DFT results

| formula | space group | functional | result |
|---|---|---|---|
| Ta2ZrS2Se4 | P3m1 | r2SCAN+D3(BJ) | conventional cell volume (9 atoms) 205.8 Å³ |
| SbTaO4 | No. 88 | DFT (r2SCAN) | cell volume (24 atoms) 304.5 Å³ |
| ordered PbZr0.5Ti0.5O3 | No. 160 | BLYP | cell volume V (hexagonal axes, 30 atoms) 434.0 Å³ |
| ordered Ca4Sn0.5Ge0.5P | No. 139 | DFT (r2SCAN) | cell volume V (24 atoms) 711.2 Å³ |
| HgCd2Sn2Te5 | No. 44 | DFT (r2SCAN) | unit cell volume (20 atoms) 594.6 Å³ |
| Ga3AlSb3N | No. 25 | DFT (r2SCAN) | cell volume (Z = 1) 184.2 Å³ |
| Li2MgTiSe4 | No. 82 | DFT (PBEsol) | volume of the conventional unit cell 390.8 Å³; number of formula units Z 2 |
| TaGe2 | P4/nmm | PET-OMAD-S (machine-learned potential) | unit cell volume 99.76 Å³; number of atoms in the cell 6 |